Computed values

According to r²SCAN, LaZnGa (Imm2) (remark: doubtful) has an electron-phonon interaction constant lambda of 0.250 and an electronic MFP λe (T = 300 K) of 7.953 nm.

At the r²SCAN level, Pd6Ag5As (Immm) shows a ħω_p of 4.28 eV, a Fermi-surface rms average of vF of 6.48 ×10⁵ m/s, a ρλ of 18.2 ×10⁻¹⁶ Ω m², a lowest free-carrier plasma energy of 3.92 eV, a highest plasma frequency ωp in any direction of 4.68 eV and a ρ0λ along the best axis of 15.4 ×10⁻¹⁶ Ω m².

At the r²SCAN level, a dilute Sn solute in NiZnSb (F-43m) (remark: it replaces Sb) shows a solution energy E_sol at solute saturation of 0.09 eV and a ΔV of -0.1 Å³ per solute atom.

According to r2SCAN+U+rVV10, BiCu3O2(SeO3)2Cl (Pmmn) has a Weiss constant θ of 53 K.

According to r²SCAN, K2BeO2 (P21/c) (remark: without LO-TO splitting) has an ω_max(Γ) of 1181 1/cm.

At the r2SCAN with HSE06 band edges level, a substitutional nitrogen impurity at the oxygen site in ScAlTeO6 (P-31c) shows an E(3+/2+) - E_VBM of 0.90 eV, an E_CBM - E(3+/2+) of 4.39 eV, an E(0/-) - E_VBM of 2.91 eV and an E_CBM - E(0/-) of 2.38 eV.

According to r²SCAN, Pd8AlSi2 (C2/m) has a spectral width of the indefinite-permittivity range of 0.00 eV and an average interband dielectric loss factor ε″ over the 800–2500 nm band of 31.

At the r²SCAN level, VMnCr (Cmmm) (1/1 superlattice) shows a mean density of states in a window of roughly ±0.4 eV centred on EF of 0.766 states/eV per atom.